Formula; Symmetry; Theory; Remark; Result
Al3Mn4; C2/m; r²SCAN; -; "cell volume 202.0 Å³; number of atoms in the cell 14"
double perovskite TaLa2LiO6; -; GGA-PBEsol; -; cell volume (Z = 2) 254.1 Å³
ReSnTe4; C2/m; r2SCAN+rVV10; -; cell volume (12 atoms) 344.2 Å³
ZrAl2BaO6; I-42m; GGA-PBEsol; -; "cell volume (20 atoms) 214.6 Å³; volume per atom 10.73 Å³"
GeTe; Pmma; r2SCAN+rVV10; -; cell volume (4 atoms) 137.4 Å³
Al3Ga2As5; Imm2; GGA-PBEsol; -; "cell volume 456.7 Å³; number of formula units Z 2"
PbBe2S3; P-3m1; SCAN+rVV10; -; cell volume (Z = 1) 97.33 Å³
CdHg4Sr3O8; R-3m; r²SCAN; -; "cell volume (hexagonal axes) 920.2 Å³; number of formula units Z 3; volume per atom 19.17 Å³"
CrB3; R-3m; TM; -; "cell volume (hexagonal axes) 187.0 Å³; number of formula units Z 6; volume per atom 7.793 Å³"
ordered GaSe0.5S0.5; P-6m2; r2SCAN+D3(BJ); -; cell volume (8 atoms) 183.8 Å³
Al2Ga3P2Sb3; R3m; r²SCAN; -; "cell volume (hexagonal axes) 759.6 Å³; number of formula units Z 3"
IrMo3Ta4; Pmmm; PET-MAD-S 1.6 (machine-learned potential); -; cell volume (8 atoms) 132.0 Å³
rutile MgF2; P42/mnm; PBE+D3; -; "cell volume 68.54 Å³; number of formula units Z 2"
Sn3S2Se; P4/mmm; SevenNet-l3i5 (machine-learned potential); -; "cell volume 310.6 Å³; number of atoms in the cell 12"
NaBBr4; Cmcm; GGA-PBEsol; -; "cell volume 723.7 Å³; number of formula units Z 4"
Sr3BaH6Br2; Cm; r²SCAN; -; "cell volume 457.2 Å³; number of formula units Z 2"
C48H26S2; C2; r2SCAN+rVV10; -; "cell volume 1674 Å³; number of formula units Z 2"
LuFeAl2O6; R32; GGA-PBE; not the ground state; "cell volume (hexagonal axes) 293.9 Å³; number of formula units Z 3"
PdTaGe; P4/nmm; GGA-PBEsol; -; "cell volume (6 atoms) 99.09 Å³; volume per atom 16.52 Å³"
CeNa5O5; C2/m; r²SCAN; -; "cell volume 319.0 Å³; number of atoms in the cell 22"
Nb4Li3KO12; R3; LDA; -; "cell volume (hexagonal axes) 661.4 Å³; number of atoms in the cell 60"
W3TeSe8; R-3m; r2SCAN+rVV10; -; "cell volume (hexagonal axes) 833.4 Å³; number of formula units Z 3"
BAsF6; P63/mmc; r2SCAN+rVV10; -; "cell volume (Z = 2) 241.3 Å³; volume per atom 15.08 Å³"
Mg4LaBa; F-43m; r²SCAN; -; "cell volume (24 atoms) 742.3 Å³; volume per atom 30.93 Å³"